Calculated properties

| compound | symmetry | theory | result |
|---|---|---|---|
| Sn$_{2}$Ge$_{3}$Si$_{3}$ | #156 | DFT (PBE) | conventional cell volume 203.2 Å³; number of formula units Z 1 |
| cesium scandium chloride (Cs$_{3}$ScCl$_{6}$) | #225 | SCAN | conventional cell volume (40 atoms) 1481 Å³ |